Calculated properties

| Compound | Space group | System | Theory | Remark | Result |
|---|---|---|---|---|---|
| Mg6ZrO8 | Fm-3m | N on O's site, site 8c at 0.25 0.25 0.25 | r2SCAN with HSE06 band edges | The perfect crystal gains by a distortion that a defect or a carrier set off in another calculation, so it is probably unstable at 0 K, and these numbers are for the undistorted form | ZPL of the conduction-band-to-defect transition (initial charge state 0) 3.99 eV; relaxation energy E_rel (electron capture, initial charge 0) 1.41 eV; average phonon energy for electron capture in charge state 0 65 meV; Huang–Rhys factor (lower bound) for electron capture in the 0 charge state 21.6; peak photon energy emitted if electron capture by the 0 charge state is radiative 2.58 eV |
| Be2Ge2AsP3 | #5 | Sb dopant on a Ge site (Sb_Ge) | r2SCAN with HSE06 band edges | - | E_ZPL (hole capture, initial charge 0) 1.31 eV; relaxation energy E_rel (hole capture, initial charge 0) 0.22 eV; average phonon energy for hole capture in charge state 0 35 meV; lower bound on the Huang–Rhys factor S for hole capture in charge state 0 6.1; classical energy barrier for hole capture by multiphonon emission at charge 0 1.39 eV; PL peak position for radiative hole capture by the 0 charge state 1.10 eV |
| ZnBeSi2P4 | #82 | P vacancy (V_P) | r2SCAN with HSE06 band edges | - | ZPL of the conduction-band-to-defect transition (initial charge state +1) 1.00 eV; relaxation energy E_rel (electron capture, initial charge +1) 0.25 eV; average phonon energy for electron capture in charge state +1 36 meV; classical nonradiative multiphonon (NMP) barrier for electron capture in charge state +1 0.56 eV; peak photon energy emitted if electron capture by the +1 charge state is radiative 0.75 eV; spectral width of the emission at T = 300 K (e⁻ capture, initial q = +1) 0.29 eV |
| Zn2VN3 | Cmc21 | interstitial V | r2SCAN with HSE06 band edges | further charges may be stable | E_ZPL (hole capture, initial charge +2) 1.33 eV; relaxation energy E_rel (hole capture, initial charge +2) 0.31 eV; average phonon energy for hole capture in charge state +2 76 meV; lower bound on the Huang–Rhys factor S for hole capture in charge state +2 4.1; classical energy barrier for hole capture by multiphonon emission at charge +2 0.82 eV; PL peak position for radiative hole capture by the +2 charge state 1.01 eV |